Computed values

HgSeSO7 [P21/c], pair: S Se; a learned potential; E(lowest other ordering) − E(crystal) from an ML potential (ML-relaxed cells without DFT relaxation, smallest cells only unless clearly negative in another) 1 meV per atom